Calculated properties

* palladium germanide (Pd4Ge) (P-1, #2): r2SCAN volume of the conventional unit cell 149.4 Å³, number of formula units Z 2, volume per atom 14.94 Å³
* AlZr2N MAX phase: r2SCAN+rVV10 volume of the conventional unit cell (Z = 2) 130.5 Å³
* AuTeI (P21/c): PBE+D3 volume of the conventional unit cell 379.3 Å³, number of atoms in the cell 12, volume per atom 31.61 Å³
* intermetallic Ti4FeNi (P4/mmm, #123): EAM (force field) volume of the conventional unit cell (6 atoms) 91.41 Å³, volume per atom 15.24 Å³
* copper cobalt oxide (Cu2CoO3) (Pmmn, #59): r2SCAN volume of the conventional unit cell (12 atoms) 122.4 Å³, volume per atom 10.20 Å³
* MgRb2GeSe4 (C2, #5): r2SCAN+rVV10 volume of the conventional unit cell 507.5 Å³, number of atoms in the cell 16
* lanthanum yttrium silicide (La3Y2Si5) (Cmcm, #63): r2SCAN volume of the conventional unit cell 1950 Å³, number of atoms in the cell 80
* lutetium yttrium nitride (LuY3N4) (Cmmm, #65): r2SCAN volume of the conventional unit cell 229.1 Å³, number of formula units Z 2
* La2Mg (I4/mmm): r2SCAN volume of the conventional unit cell 203.6 Å³, number of formula units Z 2
* Ni2TiIn (Fm-3m): r2SCAN volume of the conventional unit cell (Z = 4) 223.2 Å³, volume per atom 13.95 Å³
* cubic RbBH4 (F-43m, #216): BEEF-vdW volume of the conventional unit cell (24 atoms) 362.6 Å³
* barium gold oxide (BaAuO2) (C2/m, #12): MACE-MPA-0 (machine-learned potential) volume of the conventional unit cell 300.0 Å³, number of formula units Z 4
* β-MoSi2: PW91 volume of the conventional unit cell 123.2 Å³, number of atoms in the cell 9
* niobium phosphide (NbP) (I41md, #109): LDA volume of the conventional unit cell (8 atoms) 123.1 Å³
* CsRbPd2Te4 (P2/c): r2SCAN+rVV10 volume of the conventional unit cell (32 atoms) 1123 Å³
* thallium titanium oxide (Tl4TiO4) (P42/n, #86): r2SCAN volume of the conventional unit cell (Z = 2) 401.2 Å³, volume per atom 22.29 Å³
* ZnPSeS2 (C2/m, #12): PET-OMAD-S+D3(BJ) (machine-learned potential) volume of the conventional unit cell 382.6 Å³, number of formula units Z 4
* CuGeC (C2, #5): r2SCAN volume of the conventional unit cell (72 atoms) 1058 Å³, volume per atom 14.69 Å³
* K3Na3CdCl8 (R-3m): r2SCAN+rVV10 volume of the conventional unit cell (hexagonal axes) 1206 Å³, number of atoms in the cell 45
* SnSc4GeO4 (Cmmm, #65): r2SCAN volume of the conventional unit cell 331.4 Å³, number of formula units Z 2
* CuBiSeO (P4/nmm, #129): r2SCAN volume of the conventional unit cell 138.8 Å³, number of formula units Z 2
* sodium neodymium promethium telluride (Na3NdPm2Te6) (C2/m, #12): r2SCAN+rVV10 volume of the conventional unit cell 781.4 Å³, number of atoms in the cell 24, volume per atom 32.56 Å³
* gold mercury sulfide (AuHgS) (C2/m, #12): PBEsol volume of the conventional unit cell 284.6 Å³, number of atoms in the cell 12
* L12 Ni3Si: PBE volume of the conventional unit cell 43.16 Å³, number of formula units Z 1
* intermetallic Mg4CuAg (I422, #97): r2SCAN volume of the conventional unit cell (Z = 2) 229.4 Å³, volume per atom 19.12 Å³
* In2Al4N5P (P3m1): vdW-DF3-opt2 volume of the conventional unit cell (Z = 1) 164.0 Å³
* Y2AsO (Pmmn, #59): r2SCAN volume of the conventional unit cell 167.8 Å³, number of formula units Z 2
* intermetallic Nb5VPt2 (P-4m2, #115): r2SCAN volume of the conventional unit cell 134.5 Å³, number of formula units Z 1
* sodium bismuth fluoride (NaBiF6) (R-3, #148): r2SCAN (remark: doubtful) volume of the conventional unit cell (hexagonal axes) 365.3 Å³, number of formula units Z 3
* calcium nickel arsenide (Ca2Ni6As5) (I4/mmm, #139): r2SCAN volume of the conventional unit cell (Z = 2) 404.8 Å³
* intermetallic VAu2Ag6 (C2/m, #12): MACE-MPA-0 (machine-learned potential) (remark: not the ground state) volume of the conventional unit cell (18 atoms) 319.1 Å³
* Cu2SrGeSe4 (Ama2, #40): r2SCAN volume of the conventional unit cell 764.8 Å³, number of formula units Z 4, volume per atom 23.90 Å³